Task: estimate the r2SCAN result for orthorhombic Eu2Cu5Al5 (space group Pmmm).
Answer: average volume per atom 16.8 Å^3/atom

Q: What does MACE-MPA-0 (machine-learned potential) give for cubic NbCo2Sb (space group Fm-3m)?
A: The minimum optical phonon frequency ω_min at the Γ point (imaginary modes negative) is -78.15 cm^-1.

Task: estimate the r2SCAN+rVV10 result for monoclinic CsPuVSe4 (space group P21/m).
Answer: Cs 5p PDOS per atom integrated over occupied states 6.0, Cs 5p-band center vs. VBM (occupied states) -8.82 eV, Pu 6d PDOS per atom integrated over occupied states 2.1, Pu 5f PDOS per atom integrated over occupied states 5.4, Pu 5f-band center vs. VBM (occupied states) -0.90 eV and V 3d PDOS per atom integrated over occupied states 3.7

Q: What does r2SCAN give for tetragonal VRhAl5 (space group P4/mmm)?
A: The partial DOS of V 3d states at E_F per eV and V atom is 1.15, the partial DOS of Rh 4d states at E_F per eV and Rh atom is 0.27 and the partial DOS of Al 3p states at E_F per eV and Al atom is 0.19.